Simulation summary

According to SCAN, MgCd2ZnO4 (P3m1) has a theoretical band gap of 0.43 eV.
According to r2SCAN meta-GGA, LiCuP (P4/nmm) has an electrical resistivity due to phonon scattering at 300 K in the direction of highest conductivity, calculated with r²SCAN of 10.42 micro-ohm cm.
According to r²SCAN+U, NaMn$_4$O$_8$ (P1, triclinic) has a volume per atom of 10.6 Å³/atom.
At the r2SCAN meta-GGA level, BaO (barium oxide) (F$\bar{4}$3m, cubic) shows a D$_{calc}$ of 4.90 g/cc and a cohesive energy of 5.10 eV per atom. In experiments on BaO (Fm-3m), the cohesive energy is 5.12 eV per atom (atomization enthalpy at 298 K, from measured heats, thermochemical cycle). In experiments on BaO (rock salt, Fm-3m), the density is 5.992 g/cm³ (298 K, X-ray density).
At the r2SCAN meta-GGA level, Y$_2$Re$_2$Al (Cmce, orthorhombic) shows an E$_{form}$ of -0.15 eV per atom.
At the HSE06 hybrid DFT level, elpasolite K$_2$NaInF$_6$ shows a theoretical minimum direct band gap of 7.674 eV.
At the r²SCAN+rVV10 level, RhThI (P4/nmm, tetragonal) shows a D$_{calc}$ of 8.89 g/cc, an energy relative to competing phases of 88 meV/atom, a cohesive energy of 5.58 eV per atom and a Fermi-level density of states of 0.48 per eV per atom.
According to DFT (PBE), LuGa$_3$O$_6$ (Cm, monoclinic) (+2.4% biaxial strain in the (010) plane, other dimensions held) has an electron effective mass of 0.25 m0.
According to DFT-LDA, a 2D sheet of Bi$_2$Te$_2$Se (R3m, rhombohedral) (1 layer) has a cleavage energy of 0.33 J m⁻².
At the r2SCAN meta-GGA level, KNb3Se6 (P6322) shows a volume per atom of 27.4 Å³/atom.
At the DFT (PBE) level, Cs$_2$MgSiS$_4$ (C2, monoclinic) shows a theoretical band gap of 3.17 eV.
According to HSE06 hybrid DFT, CaCo2O4 (Pm) has a theoretical smallest valence-to-conduction band separation at the same k-point of 4.09 eV.
According to r2SCAN meta-GGA, MgSnP$_2$ (P$\bar{4}$m2, tetragonal) has a D$_{calc}$ of 3.42 g/cc, an energy relative to competing phases of 19 meV/atom and a cohesive energy of 3.33 eV per atom.
According to r2SCAN meta-GGA, CuFeO(AsO$_4$) (Pnnm, orthorhombic) has a degree of spin polarisation of a current flowing in the best direction of 0.0 %, a largest altermagnetic band splitting of 0.00 eV, an average AM spin splitting of 0.000 eV and an energy of the lowest non-altermagnetic order relative to the lowest altermagnetic order of -11.3 meV per magnetic atom.
At the DFT-LDA level, a 2D sheet of 2H-gallium(II) sulfide (1 layer) shows a harmonic average of the effective mass of holes over crystal directions of 2.364 m0.
At the HSE06+D3 level, Li4NbSe2Cl3 (R3m) shows a theoretical band gap of 1.83 eV.
At the r2SCAN meta-GGA level, Mn$_3$Rh (Cmcm, orthorhombic) shows a volume per atom of 14.2 Å³/atom.
According to r2SCAN meta-GGA, CaFe$_4$Au$_3$O$_{12}$ (Im$\bar{3}$, cubic) has a volume per atom of 10.7 Å³/atom.
At the DFT (PBE) level, ErTi3Bi4 (Fmmm) (remark: 4f moments left out) shows a net spin moment of 0.00 μ_B/atom.
According to r2SCAN meta-GGA, Mn$_2$CoNi (Imm2, orthorhombic) has a largest atomic magnetic moment of 3.49 μB, a volume magnetization μ$_{0M}$ of 0.00 T, an unsigned degree of spin polarisation at E$_F$ of 0.0 % and a magnetic energy difference ΔE = E$_{other}$ − E$_{FM}$ (lowest-energy other order) of -27 meV per magnetic atom.
At the DFT (PBEsol) level, PtSnO$_2$ (R$\bar{3}$m, rhombohedral) (on the lattice of PtCoO2) shows an average DOS within approximately ±0.2 eV of the Fermi level of 0.317 states/eV per atom, a ħω_p (directional average) of 5.535 eV, a basal-plane Drude plasma energy ħω_p of 6.101 eV, a c-axis unscreened plasma energy of 4.182 eV, a mean ρ$_0$ × λ over crystal directions of 10.82 10⁻¹⁶ Ω m² and an ab-plane ρ × λ of 9.360 10⁻¹⁶ Ω m².
According to r2SCAN meta-GGA, MnCo3N (Pm-3m) has an energy relative to competing phases of 86 meV/atom and a Fermi-level density of states of 0.22 per eV per atom.
According to r²SCAN+rVV10, NaMnP (P4/nmm, tetragonal) has a D$_{calc}$ of 3.27 g/cc and a cohesive energy of 3.41 eV per atom. As measured, NaMnP (P4/nmm) has a density of 3.13 g/cm³ (Cu2Sb type, measured density).
At the r2SCAN meta-GGA level, YIr$_2$In (Fm$\bar{3}$m, cubic) shows a D$_{calc}$ of 13.44 g/cc, a cohesive energy of 5.75 eV per atom and a Fermi-level density of states of 0.118 per eV per atom.